First-principles data

Sr2GaSbTe5 in Cmc21
functional: r²SCAN+rVV10
44 component of the elastic stiffness tensor in Voigt notation: 16.1 GPa
55 component of the elastic stiffness tensor in Voigt notation: 32.4 GPa
66 component of the elastic stiffness tensor in Voigt notation: 20.2 GPa

Rh₄AgZn₅ in P4/mmm, No. 123
functional: r2SCAN
11 component of the elastic stiffness tensor in Voigt notation: 226 GPa
12 component of the elastic stiffness tensor in Voigt notation: 143 GPa
13 component of the elastic stiffness tensor in Voigt notation: 135 GPa
33 component of the elastic stiffness tensor in Voigt notation: 229 GPa
44 component of the elastic stiffness tensor in Voigt notation: 91.0 GPa
66 component of the elastic stiffness tensor in Voigt notation: 108 GPa

Zr₄SiAs in P4/mcc, No. 124
functional: r2SCAN
11 component of the elastic stiffness tensor in Voigt notation: 251 GPa
12 component of the elastic stiffness tensor in Voigt notation: 70.7 GPa
13 component of the elastic stiffness tensor in Voigt notation: 75.6 GPa
33 component of the elastic stiffness tensor in Voigt notation: 240 GPa
44 component of the elastic stiffness tensor in Voigt notation: 112 GPa
66 component of the elastic stiffness tensor in Voigt notation: 83.4 GPa

CuZrSnS₄ in Imma, No. 74
functional: r2SCAN
44 component of the elastic stiffness tensor in Voigt notation: 35.7 GPa
55 component of the elastic stiffness tensor in Voigt notation: 39.0 GPa
66 component of the elastic stiffness tensor in Voigt notation: 24.9 GPa

CaYSn₂ in Pmc2₁, No. 26
functional: r2SCAN
44 component of the elastic stiffness tensor in Voigt notation: 29.7 GPa
55 component of the elastic stiffness tensor in Voigt notation: 50.3 GPa
66 component of the elastic stiffness tensor in Voigt notation: 30.2 GPa

YPb₂ in Cmcm, No. 63
functional: r2SCAN
44 component of the elastic stiffness tensor in Voigt notation: 29.3 GPa
55 component of the elastic stiffness tensor in Voigt notation: 52.7 GPa
66 component of the elastic stiffness tensor in Voigt notation: 29.2 GPa

Cu₂MgSiSe₄ in I4̄2m, No. 121
functional: r2SCAN
11 component of the elastic stiffness tensor in Voigt notation: 91.3 GPa
12 component of the elastic stiffness tensor in Voigt notation: 58.6 GPa
13 component of the elastic stiffness tensor in Voigt notation: 54.3 GPa
33 component of the elastic stiffness tensor in Voigt notation: 83.3 GPa
44 component of the elastic stiffness tensor in Voigt notation: 36.1 GPa
66 component of the elastic stiffness tensor in Voigt notation: 36.0 GPa

Sr₁₁InP₉ in Iba2, No. 45
functional: r²SCAN+rVV10
11 component of the elastic stiffness tensor in Voigt notation: 95.0 GPa
12 component of the elastic stiffness tensor in Voigt notation: 25.2 GPa
13 component of the elastic stiffness tensor in Voigt notation: 24.9 GPa
22 component of the elastic stiffness tensor in Voigt notation: 67.0 GPa
23 component of the elastic stiffness tensor in Voigt notation: 27.1 GPa
33 component of the elastic stiffness tensor in Voigt notation: 87.2 GPa

Ca₂Pt₂In₃Sn in Cm, No. 8
functional: r2SCAN
44 component of the elastic stiffness tensor in Voigt notation: 62.8 GPa
55 component of the elastic stiffness tensor in Voigt notation: 41.6 GPa
66 component of the elastic stiffness tensor in Voigt notation: 32.6 GPa
15 component of the elastic stiffness tensor in Voigt notation: 0.7 GPa
25 component of the elastic stiffness tensor in Voigt notation: 1.8 GPa
35 component of the elastic stiffness tensor in Voigt notation: -0.3 GPa

TeSeO₄ in Cc, No. 9
functional: r2SCAN
44 component of the elastic stiffness tensor in Voigt notation: 29.2 GPa
55 component of the elastic stiffness tensor in Voigt notation: 45.8 GPa
66 component of the elastic stiffness tensor in Voigt notation: 25.1 GPa
15 component of the elastic stiffness tensor in Voigt notation: 53.8 GPa
25 component of the elastic stiffness tensor in Voigt notation: -1.0 GPa
35 component of the elastic stiffness tensor in Voigt notation: 17.1 GPa

VIr2Al8 in Immm
functional: r2SCAN
11 component of the elastic stiffness tensor in Voigt notation: 304 GPa
12 component of the elastic stiffness tensor in Voigt notation: 78.8 GPa
13 component of the elastic stiffness tensor in Voigt notation: 108 GPa
22 component of the elastic stiffness tensor in Voigt notation: 256 GPa
23 component of the elastic stiffness tensor in Voigt notation: 88.9 GPa
33 component of the elastic stiffness tensor in Voigt notation: 263 GPa

C20H12N2O4Pb in P-1
functional: r²SCAN+rVV10
45 component of the elastic stiffness tensor in Voigt notation: 1.4 GPa
46 component of the elastic stiffness tensor in Voigt notation: 1.3 GPa
56 component of the elastic stiffness tensor in Voigt notation: 0.5 GPa

Hf₄AuC₂Sb in P6̄m2, No. 187
functional: r2SCAN
11 component of the elastic stiffness tensor in Voigt notation: 242 GPa
12 component of the elastic stiffness tensor in Voigt notation: 117 GPa
13 component of the elastic stiffness tensor in Voigt notation: 110 GPa
33 component of the elastic stiffness tensor in Voigt notation: 282 GPa

CaRuB in P4/nmm, No. 129
functional: r²SCAN+rVV10
11 component of the elastic stiffness tensor in Voigt notation: 147 GPa
12 component of the elastic stiffness tensor in Voigt notation: 51.7 GPa
13 component of the elastic stiffness tensor in Voigt notation: 8.6 GPa
33 component of the elastic stiffness tensor in Voigt notation: 47.2 GPa
44 component of the elastic stiffness tensor in Voigt notation: 11.2 GPa
66 component of the elastic stiffness tensor in Voigt notation: 77.5 GPa

ScCoCuIn in F4̄3m, No. 216
functional: r2SCAN
11 component of the elastic stiffness tensor in Voigt notation: 156 GPa
12 component of the elastic stiffness tensor in Voigt notation: 83.8 GPa
44 component of the elastic stiffness tensor in Voigt notation: 84.7 GPa

C16H28Cl6MnN4 in P-1
functional: r²SCAN+rVV10
24 component of the elastic stiffness tensor in Voigt notation: -1.7 GPa
25 component of the elastic stiffness tensor in Voigt notation: 1.4 GPa
26 component of the elastic stiffness tensor in Voigt notation: 3.1 GPa
34 component of the elastic stiffness tensor in Voigt notation: 7.2 GPa
35 component of the elastic stiffness tensor in Voigt notation: 6.9 GPa
36 component of the elastic stiffness tensor in Voigt notation: 3.2 GPa

CaAu₄Ge₂ in C2/m, No. 12
functional: r2SCAN
46 component of the elastic stiffness tensor in Voigt notation: 0.3 GPa

Y₃ScAl₈ in R3m, No. 160
functional: r2SCAN
11 component of the elastic stiffness tensor in Voigt notation: 178 GPa
12 component of the elastic stiffness tensor in Voigt notation: 39.8 GPa
13 component of the elastic stiffness tensor in Voigt notation: 44.4 GPa
33 component of the elastic stiffness tensor in Voigt notation: 173 GPa
44 component of the elastic stiffness tensor in Voigt notation: 73.6 GPa
14 component of the elastic stiffness tensor in Voigt notation: 6.1 GPa

MnGa₂TeS₃ in P1, No. 1
functional: r2SCAN
45 component of the elastic stiffness tensor in Voigt notation: -1.2 GPa
46 component of the elastic stiffness tensor in Voigt notation: -0.5 GPa
56 component of the elastic stiffness tensor in Voigt notation: 2.8 GPa

CaIrInGa in C2/m, No. 12
functional: r2SCAN
44 component of the elastic stiffness tensor in Voigt notation: 62.6 GPa
55 component of the elastic stiffness tensor in Voigt notation: 38.4 GPa
66 component of the elastic stiffness tensor in Voigt notation: 30.2 GPa
15 component of the elastic stiffness tensor in Voigt notation: 1.7 GPa
25 component of the elastic stiffness tensor in Voigt notation: 1.6 GPa
35 component of the elastic stiffness tensor in Voigt notation: -7.3 GPa

Ho2Al in Pnma
functional: r2SCAN
11 component of the elastic stiffness tensor in Voigt notation: 98.4 GPa
12 component of the elastic stiffness tensor in Voigt notation: 31.2 GPa
13 component of the elastic stiffness tensor in Voigt notation: 31.5 GPa
22 component of the elastic stiffness tensor in Voigt notation: 108 GPa
23 component of the elastic stiffness tensor in Voigt notation: 55.3 GPa
33 component of the elastic stiffness tensor in Voigt notation: 92.7 GPa

YMgPdIn in F4̄3m, No. 216
functional: r2SCAN
11 component of the elastic stiffness tensor in Voigt notation: 92.6 GPa
12 component of the elastic stiffness tensor in Voigt notation: 67.4 GPa
44 component of the elastic stiffness tensor in Voigt notation: 23.1 GPa

ThAsSe in P4/nmm, No. 129
functional: r2SCAN
11 component of the elastic stiffness tensor in Voigt notation: 143 GPa
12 component of the elastic stiffness tensor in Voigt notation: 63.0 GPa
13 component of the elastic stiffness tensor in Voigt notation: 63.7 GPa
33 component of the elastic stiffness tensor in Voigt notation: 150 GPa
44 component of the elastic stiffness tensor in Voigt notation: 47.5 GPa
66 component of the elastic stiffness tensor in Voigt notation: 43.6 GPa

Be₃(PO₄)₂·2H₂O in C2/c, No. 15
functional: r2SCAN
11 component of the elastic stiffness tensor in Voigt notation: 119 GPa
12 component of the elastic stiffness tensor in Voigt notation: 19.1 GPa
13 component of the elastic stiffness tensor in Voigt notation: 48.0 GPa
22 component of the elastic stiffness tensor in Voigt notation: 139 GPa
23 component of the elastic stiffness tensor in Voigt notation: 15.5 GPa
33 component of the elastic stiffness tensor in Voigt notation: 145 GPa

Zr₆FeP₂ in P6̄2m, No. 189
functional: r2SCAN
11 component of the elastic stiffness tensor in Voigt notation: 217 GPa
12 component of the elastic stiffness tensor in Voigt notation: 94.9 GPa
13 component of the elastic stiffness tensor in Voigt notation: 87.3 GPa
33 component of the elastic stiffness tensor in Voigt notation: 164 GPa
44 component of the elastic stiffness tensor in Voigt notation: 80.0 GPa

Pt₃Cu₂Ga in Cmmm, No. 65
functional: r2SCAN
44 component of the elastic stiffness tensor in Voigt notation: 81.2 GPa
55 component of the elastic stiffness tensor in Voigt notation: 88.4 GPa
66 component of the elastic stiffness tensor in Voigt notation: 99.2 GPa

Ca₃N₂ (calcium nitride) in Ia3̄, No. 206
functional: r2SCAN
11 component of the elastic stiffness tensor in Voigt notation: 120 GPa
12 component of the elastic stiffness tensor in Voigt notation: 49.2 GPa
44 component of the elastic stiffness tensor in Voigt notation: 36.6 GPa

Bi2(SeO4)(TeO3)2 in C2/c
functional: r2SCAN
11 component of the elastic stiffness tensor in Voigt notation: 66.0 GPa
12 component of the elastic stiffness tensor in Voigt notation: 22.4 GPa
13 component of the elastic stiffness tensor in Voigt notation: 30.1 GPa
22 component of the elastic stiffness tensor in Voigt notation: 46.4 GPa
23 component of the elastic stiffness tensor in Voigt notation: 13.5 GPa
33 component of the elastic stiffness tensor in Voigt notation: 101 GPa

Ba₂SnOF₆ in Cc, No. 9
functional: r2SCAN
11 component of the elastic stiffness tensor in Voigt notation: 92.2 GPa
12 component of the elastic stiffness tensor in Voigt notation: 42.5 GPa
13 component of the elastic stiffness tensor in Voigt notation: 39.9 GPa
22 component of the elastic stiffness tensor in Voigt notation: 89.0 GPa
23 component of the elastic stiffness tensor in Voigt notation: 50.2 GPa
33 component of the elastic stiffness tensor in Voigt notation: 118 GPa

C14H14O2 in P-1
functional: r²SCAN+rVV10
45 component of the elastic stiffness tensor in Voigt notation: 0.7 GPa
46 component of the elastic stiffness tensor in Voigt notation: 1.4 GPa
56 component of the elastic stiffness tensor in Voigt notation: 1.1 GPa

K₉Y₃Si₁₂O₃₂F₂ in P1̄, No. 2
functional: r2SCAN
45 component of the elastic stiffness tensor in Voigt notation: 1.6 GPa
46 component of the elastic stiffness tensor in Voigt notation: -2.7 GPa
56 component of the elastic stiffness tensor in Voigt notation: 1.8 GPa

NdPdGe₂ in Cmcm, No. 63
functional: r2SCAN
44 component of the elastic stiffness tensor in Voigt notation: 39.2 GPa
55 component of the elastic stiffness tensor in Voigt notation: 37.3 GPa
66 component of the elastic stiffness tensor in Voigt notation: 49.6 GPa